crystal, symmetry, case, functional, remark, result, expt.
CaLaN4, C2, -, r2SCAN meta-GGA, -, width of hyperbolic range 1.26 eV; mean interband ε2 from 800 to 2500 nm 11, -
TiNbMo5, Fmm2, -0.5% uniaxial strain along [010], r2SCAN meta-GGA, -, lattice constant a 3.173 Å; lattice constant b 4.498 Å; lattice constant c 31.51 Å; density 9.165 g/cm³; mean distance to the nearest neighbour 2.718 Å; shortest distance from Ti to its first shell of neighbours 2.731 Å, -
Ca2YW2O8(AsO4), I41/a, at 300 K, r2SCAN meta-GGA, -, lattice thermal conductivity 2.2 W/(m K); isotopically pure lattice thermal conductivity 2.2 W/(m K); lattice thermal conductivity in 100 nm grains 1.9 W/(m K); lattice thermal diffusivity 0.89 mm²/s; isochoric heat capacity 2.46 MJ/(m³ K); heat capacity weighted anharmonic linewidth percent of frequency 2.4, -
ordered Sr0.5Ca0.5Al2, F-43m, -, r2SCAN meta-GGA, -, unscreened plasma energy of free electrons 5.56 eV; lowest plasmon 12.84 eV; plasmonic quality −ε1/ε2 at 633 nm 0.43; sunlight absorbed by an opaque piece 34 %; daylight through a 10 nm film 29 %; mean interband ε2 from 800 to 2500 nm 31, -
TaFe5Pt6, Cmmm, -, r2SCAN meta-GGA, -, nearest neighbours (Fe–Fe) 2.64 Å; nearest neighbours (Fe–Pt) 2.68 Å; nearest neighbours (Ta–Pt) 2.71 Å, -
Li8Pb3, R-3m, -, PBEsol with spin–orbit coupling, -, highest phonon energy 45 meV, -
Li4AuBr5, R3m, -, PET-OMat-S (machine-learned potential), -, volume 26.7 Å³ per atom, -
HfNi2Zn3, P6/mmm, -, r2SCAN meta-GGA, -, "electrons per atom (filled shells, Hf 5d) 3.4; band centre from the Fermi level (filled shells, Hf 5d) -2.19 eV; electrons per atom (filled shells, Ni 3d) 9.0; band centre from the Fermi level (filled shells, Ni 3d) -1.88 eV; electrons per atom (filled shells, Zn 3d) 10; band centre from the Fermi level (filled shells, Zn 3d) -7.51 eV", -
Na4Y3NpSe8, R-3m, -, HSE06 hybrid DFT, -, computed band gap 1.96 eV, -
Sr2CrNbO6, C2/m, uniaxially strained by +3% along [010], DFT (PBEsol), not the ground state, "largest spin moment on one atom 2.343 μB; energy relative to the unstrained cell 8.128 meV/atom; uniaxial stress, positive in tension 7.212 GPa", -
Ca3Te2Se, Immm, T = 300 K, r²SCAN+rVV10, -, cubic forces at classical thermal displacements percent of harmonic 19; four phonon percent of heat carrying phonons scattering 9; tunnelling percent of conductivity 2, -
(110)-oriented CaVO3 surface, C2/m, a half layer of O termination above V, r2SCAN meta-GGA, -, work function 5.80 eV, -
MoO3, Pc, -, r2SCAN meta-GGA, -, electronic permittivity 5.26; ionic permittivity 15.0; refractive index 2.29; birefringence 0.267; reflectance below the gap 0.154; electronic polarisability 7.60 Å³ per formula unit, "MoO3 (Pnma): electronic permittivity 5.31, refractive index 2.3"
Mo7Ru, Im-3m, keeping the V7Ru lattice, HISS, -, density of states within about 0.2 eV of the Fermi level 0.657 states/eV per atom; shear modulus (Hill average) 217.8 GPa; Young's modulus (Hill average) 578.3 GPa; elastic constant C11 859.4 GPa; elastic constant C12 409.4 GPa; elastic constant C44 213.1 GPa, -
ordered Cu3Ta0.5Nb0.5Se4, F-43m, -, r2SCAN meta-GGA, -, shear modulus 24.6 GPa; Young's modulus 60.8 GPa; Poisson ratio 0.23; density 5.88 g/cm³; hydrostatic bulk modulus 38.0 GPa; universal anisotropy index 0.27, -
NaCaFe2Si4O12, P1, -, r²SCAN+U shifted to the HSE06 gap, -, refractive index at long wavelengths 1.79; electronic permittivity 3.19; refractive index at 589 nm 1.78; birefringence at long wavelengths 0.075; birefringence at 589 nm 0.082; onset of direct absorption at 1 per μm 1.42 eV, -
LaPd2GeSb, P4/nmm, -, r2SCAN meta-GGA, -, bulk modulus 110 GPa, -
(110)-oriented AuBe5-type LuCu5 surface, -, "2 Cu termination above LuCu3 and, on the other side, LuCu3 termination above 2 Cu", r2SCAN meta-GGA, -, mean surface energy 1.71 J/m²; mean tensile surface stress averaged over directions 1.3 N/m, -
Li2HfTiPd2In2, P-4m2, -, r2SCAN meta-GGA, -, volume 16.4 Å³ per atom, -
Ta4NbW, P4/mmm, -, r2SCAN meta-GGA, -, resistivity rise at 300 K 0.35 % per K; resistivity at 77 K 2.8 μΩ cm; resistivity of 8nm wire along best of three axes at 300 K 19 μΩ cm; current weighted mean free path at 300 K 4.1 nm; Drude lifetime at 300 K 5.9 fs; electronic thermal conductivity by Wiedemann Franz at 300 K 46 W/(m K), -
In2GeS, I-42d, -, r²SCAN+rVV10, -, shear modulus 23 GPa; Young's modulus 60 GPa, -
BiInS2, P21/m, -, HSE06 hybrid DFT, -, computed least direct gap 0.25 eV, -
TaRhSn, F-43m, electrons, r²SCAN with spin–orbit coupling, "The undoped crystal's own electrons and holes change the coefficient by 10 μV/K or more up to 10¹⁸ per cm³ at 900 K, and the second set's often at heavier doping and lower temperature too. Those values hang on the gap, and on giving electrons and holes the same relaxation time. HSE06 gives these bands a gap of 1.45 eV", Seebeck coefficient at 600 K (doping 1e+18 per cm³) -552 μV/K; Seebeck coefficient at 600 K (doping 1e+19 per cm³) -355 μV/K; Seebeck coefficient at 600 K (doping 1e+20 per cm³) -172 μV/K; Seebeck coefficient at 600 K (doping 1e+21 per cm³) -64 μV/K, -
PtTe5, P2/m, -, r²SCAN+rVV10, -, colour CIELAB (L*) 86; colour CIELAB (a*) 2; colour CIELAB (b*) 1; colour CIELAB (C*) 2, -
ordered Cs0.5Li0.5HgBr3, R-3, -, r²SCAN+rVV10, -, electron mass (in the ab plane) 0.45 m_e; electron mass (along c) 0.91 m_e, -
Al4BAs3Sb2, Cm, -, DFT (PBEsol), -, mean electron effective mass 0.28 electron masses, -
BaPdAs, P-6m2, -, r²SCAN+rVV10, -, quadrupole coupling size (As) 96.6 MHz; highest NQR line (As) 48.3 MHz, -
Ti2PtGa, P4/mmm, -, r2SCAN meta-GGA, -, volume 15.8 Å³ per atom, -
sodium azide (NaN3), I4/mcm, -, DFT-LDA, -, hole mass (harmonic mean over directions) 1.487 m_e; shear modulus (Hill average) 24.31 GPa; Young's modulus (Hill average) 61.27 GPa; elastic constant C11 91.16 GPa; elastic constant C12 48.54 GPa, -
Ag3NSeO3, R3c, -, r2SCAN meta-GGA, -, mean Bader charge (Ag) 0.60 e; mean Bader charge (N) -1.18 e; mean Bader charge (Se) 2.66 e; mean Bader charge (O) -1.10 e, -
Ba2UPuO6, I4/m, -, r²SCAN+U shifted to the HSE06 gap, -, computed onset above band gap 0.38 eV; onset of direct absorption at 10 per μm 2.99 eV; direct absorption at 589 nm 0.00 per μm; efficiency of an ideal solar cell 0.5 μm thick by direct absorption 7.5 %, -
europium hydride bromide (EuHBr), P4/nmm, -, r2SCAN meta-GGA, -, rms displacement along one axis at 298 K (Eu) 0.104 Å; rms displacement along one axis at 298 K (H) 0.159 Å; rms displacement along one axis at 298 K (Br) 0.113 Å, -